First-principles data

δ-Al3Ni2 | PET-OMat-S (machine-learned potential) | volume of the conventional unit cell (5 atoms) 69.02 Å³
MnLiAgS2 in No. 119 | PET-OMat-S (machine-learned potential) (remark: not the ground state) | cell volume (Z = 2) 184.9 Å³
cubic boron arsenide in No. 216 | vdW-DF2 | cell volume (8 atoms) 118.0 Å³
CuLi2TlS2 in No. 187 | DFT-PBE | unit cell volume 115.5 Å³ | number of atoms in the cell 6
BeGeF4 in No. 4 | HSE06+D3 | unit-cell volume 168.1 Å³ | number of formula units Z 2
PbS2O5 in No. 14 | DFT-PBEsol | unit cell volume 469.7 Å³ | number of atoms in the cell 32
HfZrPdZn in P4mm | PET-OMat-S (machine-learned potential) | unit cell volume (4 atoms) 73.96 Å³ | volume per atom 18.49 Å³
NiNa5SO2 in No. 123 | CHGNet 0.3.0 (machine-learned potential) | unit cell volume (9 atoms) 169.8 Å³
Sc4P3Bi in No. 221 | DFT-PBEsol | cell volume V 161.6 Å³ | number of atoms in the cell 8 | volume per atom 20.21 Å³
Ni2La2SiAs in No. 187 | vdW-DF3-opt2 | unit-cell volume 122.3 Å³ | number of atoms in the cell 6 | volume per atom 20.38 Å³
Al5Cu in No. 189 | optB88-vdW | unit-cell volume 95.98 Å³ | number of formula units Z 1 | volume per atom 16.00 Å³
Rb4N8I2 in No. 38 | r2SCAN+rVV10 | conventional cell volume 670.9 Å³ | number of atoms in the cell 28 | volume per atom 23.96 Å³
TiPbLiH6 in No. 216 | DFT-PBE | volume of the conventional unit cell 418.0 Å³ | number of atoms in the cell 36
GaNaGeO4 in No. 82 | MS0 | cell volume (Z = 2) 198.3 Å³
AgNa3O3 in No. 136 | SevenNet-l3i5 (machine-learned potential) | unit cell volume (28 atoms) 427.7 Å³
Ag8LuRbSb4 in No. 12 | DFT-PBE | conventional cell volume (28 atoms) 655.6 Å³
Sn24K5Cs19 in No. 216 | DFT-r2SCAN | cell volume (Z = 4) 10320 Å³
Ag2ZnGeTe4 in I-4 | DFT-r2SCAN | unit-cell volume (16 atoms) 488.6 Å³
AlGa2In2As5 in No. 8 | GFN1-xTB (tight binding) (remark: doubtful: the cell isn't fully relaxed) | conventional cell volume 480.7 Å³ | number of atoms in the cell 20
ZnCd2Hg2Te5 in No. 119 | DFT-r2SCAN | volume of the unit cell 678.8 Å³ | number of formula units Z 2 | volume per atom 33.94 Å³
SnCaGeP2 in No. 160 | r2SCAN+rVV10 | unit cell volume (hexagonal axes) 334.6 Å³ | number of atoms in the cell 15
Pb2SrBa3S8 in No. 5 | r2SCAN+SOC | conventional cell volume 847.9 Å³ | number of formula units Z 2
In2Nb3ZrC2 in No. 156 | DFT-r2SCAN | cell volume V (Z = 1) 131.0 Å³
Y4TeSe3 in No. 194 | DFT-r2SCAN | cell volume V 403.0 Å³ | number of formula units Z 2